When Li4Cu3Cr3Sb2O16 (Cm) is calculated with r2SCAN+U, the energy above the hull (EAH) is 60 meV/atom, the DOS at EF is 0.10 per eV per atom, the unenhanced Sommerfeld coefficient γ is 6.7 mJ/(mol K²), the density ρ is 5.16 g/cm3 and the formation energy E_f calculated with spin–orbit coupling (SOC) is -1.756 eV per atom. When the compound AuZn3 is calculated with r2SCAN meta-GGA, the volumetric change from elements to compound is -0.617 %, the ΔfH is -69.2 kJ/mol, the formation energy relative to competing phases is -23.2 kJ/mol, the modulus of elasticity is 88.1 GPa, the bulk modulus is 117 GPa and the shear modulus of elasticity is 32 GPa. When BaRuIrAs2 (I-4m2) is calculated with r2SCAN meta-GGA, the energy above the hull (EAH) is 0.0 meV/atom, the cohesive energy is 5.06 eV per atom, the DOS at EF is 0.43 per eV per atom, the unenhanced Sommerfeld coefficient γ is 5.00 mJ/(mol K²), the density ρ is 8.94 g/cm3 and the formation energy E_f calculated with spin–orbit coupling (SOC) is -0.806 eV per atom. We ran r2SCAN meta-GGA on Ag2ZnSiS4 (Pc) and found that its S_vib at 50 K is 45.6 J/(mol K), its S_vib at 100 K is 103.2 J/(mol K), its S_vib at 200 K is 196.0 J/(mol K), its S_vib at 298 K is 263.2 J/(mol K), its S_vib at 600 K is 393.6 J/(mol K) and its S_vib at 1000 K is 493.6 J/(mol K). We ran r2SCAN meta-GGA on Fe3Ni2N (P4132) and found that its energy above the hull (EAH) is 48 meV/atom, its cohesive energy is 4.75 eV per atom, its DOS at EF is 0.82 per eV per atom, its unenhanced Sommerfeld coefficient γ is 11.64 mJ/(mol K²) and its density ρ is 8.10 g/cm3. We ran PBEsol+DMFT on Ti2Co2Ag (Immm) and found that its electronic specific-heat coefficient γ is 22.340 mJ/(mol K²). When Mn2CoNi9 (P4/mmm) is calculated with r2SCAN meta-GGA, the energy above the hull (EAH) is 3 meV/atom, the cohesive energy is 4.56 eV per atom, the DOS at EF is 0.71 per eV per atom, the unenhanced Sommerfeld coefficient γ is 20.2 mJ/(mol K²) and the density ρ is 8.76 g/cm3. We ran r2SCAN+rVV10 on Sb2Se3 (C2/m) and found that its isochoric heat capacity CV at T = 50 K is 60.5 J/(mol K), its isochoric heat capacity CV at T = 100 K is 98.5 J/(mol K), its isochoric heat capacity CV at T = 200 K is 117.0 J/(mol K), its isochoric heat capacity CV at T = 298 K is 121.0 J/(mol K), its isochoric heat capacity CV at T = 600 K is 124.0 J/(mol K) and its isochoric heat capacity CV at T = 1000 K is 124.5 J/(mol K). Experimentally, Sb2Se3 (Pnma) has a heat capacity of 124.9 J/(mol K) (298.15 K). We ran r2SCAN meta-GGA on VAu2Zn (P4/mmm) and found that its energy above the hull (EAH) is 0.0 meV/atom, its cohesive energy is 3.45 eV per atom, its DOS at EF is 0.42 per eV per atom, its unenhanced Sommerfeld coefficient γ is 3.96 mJ/(mol K²), its density ρ is 13.32 g/cm3 and its formation energy E_f calculated with spin–orbit coupling (SOC) is -0.224 eV per atom. We ran r2SCAN+rVV10 on YbYSe3 (Cmcm) and found that its energy above the hull (EAH) is 49 meV/atom, its cohesive energy is 4.96 eV per atom, its DOS at EF is 0.36 per eV per atom, its unenhanced Sommerfeld coefficient γ is 4.25 mJ/(mol K²), its density ρ is 6.59 g/cm3 and its formation energy E_f calculated with spin–orbit coupling (SOC) is -2.039 eV per atom. We ran r2SCAN meta-GGA on LaPt3Sb (I4mm) and found that its energy above the hull (EAH) is 78 meV/atom, its cohesive energy is 5.59 eV per atom, its DOS at EF is 0.52 per eV per atom, its unenhanced Sommerfeld coefficient γ is 6.10 mJ/(mol K²), its density ρ is 13.37 g/cm3 and its formation energy E_f calculated with spin–orbit coupling (SOC) is -0.850 eV per atom. When Mn2AlB2 MAB phase (+2.4% biaxial strain in (001), no Poisson relaxation) is calculated with PBEsol+DMFT, the electronic specific-heat coefficient γ is 21.115 mJ/(mol K²). We ran PBEsol+DMFT on monoclinic CoSb2 (P21/c) and found that its electronic specific-heat coefficient γ is 1.548 mJ/(mol K²). When Pd8Pt2Te (C2/m) is calculated with r2SCAN meta-GGA, the energy above the hull (EAH) is 22 meV/atom, the cohesive energy is 4.33 eV per atom, the DOS at EF is 1.05 per eV per atom, the unenhanced Sommerfeld coefficient γ is 27.3 mJ/(mol K²), the density ρ is 13.34 g/cm3 and the formation energy E_f calculated with spin–orbit coupling (SOC) is -0.106 eV per atom. When Cr3Si-type Nb3Al (-1.5% [001] uniaxial strain) is calculated with PBEsol+DMFT, the electronic specific-heat coefficient γ is 15.928 mJ/(mol K²). In the lab, unstrained Nb3Al (Pm-3n) shows a Sommerfeld coefficient of 32 mJ/(mol K²). We ran r2SCAN+U on Mo2Si4O7(PO4)4 (P-1) and found that its isochoric heat capacity CV at T = 50 K is 79 J/(mol K), its isochoric heat capacity CV at T = 100 K is 201 J/(mol K), its isochoric heat capacity CV at T = 200 K is 389 J/(mol K), its isochoric heat capacity CV at T = 298 K is 508 J/(mol K), its isochoric heat capacity CV at T = 600 K is 693 J/(mol K) and its isochoric heat capacity CV at T = 1000 K is 769 J/(mol K). We ran r2SCAN meta-GGA on Ca2MgIr4Ga3 (P-4m2) and found that its energy above the hull (EAH) is 30 meV/atom, its cohesive energy is 4.88 eV per atom, its DOS at EF is 0.31 per eV per atom, its unenhanced Sommerfeld coefficient γ is 7.3 mJ/(mol K²), its density ρ is 9.79 g/cm3 and its formation energy E_f calculated with spin–orbit coupling (SOC) is -0.563 eV per atom. When MnCo2InN (P4/mmm) is calculated with r2SCAN meta-GGA, the energy above the hull (EAH) is 140 meV/atom, the cohesive energy is 4.07 eV per atom, the DOS at EF is 0.44 per eV per atom, the unenhanced Sommerfeld coefficient γ is 5.25 mJ/(mol K²) and the density ρ is 8.49 g/cm3. We ran PBEsol+DMFT on Co3Ni (P-6m2) and found that its electronic specific-heat coefficient γ is 55.16 mJ/(mol K²). When CuNiFeF6 (P42nm) is calculated with r2SCAN+U, the isochoric heat capacity CV at T = 50 K is 32.4 J/(mol K), the isochoric heat capacity CV at T = 100 K is 93.6 J/(mol K), the isochoric heat capacity CV at T = 200 K is 165.6 J/(mol K), the isochoric heat capacity CV at T = 298 K is 193.5 J/(mol K), the isochoric heat capacity CV at T = 600 K is 216.0 J/(mol K) and the isochoric heat capacity CV at T = 1000 K is 221.4 J/(mol K). When MgAg4Ga3 (C2/m) is calculated with r2SCAN meta-GGA, the energy above the hull (EAH) is 61 meV/atom, the cohesive energy is 2.72 eV per atom, the DOS at EF is 0.28 per eV per atom, the unenhanced Sommerfeld coefficient γ is 5.28 mJ/(mol K²) and the density ρ is 8.03 g/cm3. When Co2PtAl3 (P4/mmm) is calculated with PBEsol+DMFT, the electronic specific-heat coefficient γ is 5.730 mJ/(mol K²). We ran r2SCAN+rVV10 on Sr3CaNi2 (C2/m) and found that its energy above the hull (EAH) is 62 meV/atom, its cohesive energy is 2.97 eV per atom, its DOS at EF is 0.54 per eV per atom, its unenhanced Sommerfeld coefficient γ is 7.68 mJ/(mol K²) and its density ρ is 3.39 g/cm3. We ran r2SCAN meta-GGA on MnCu6Al (P-6m2) and found that its energy above the hull (EAH) is 25 meV/atom, its cohesive energy is 3.87 eV per atom, its DOS at EF is 0.30 per eV per atom, its unenhanced Sommerfeld coefficient γ is 5.60 mJ/(mol K²) and its density ρ is 7.88 g/cm3.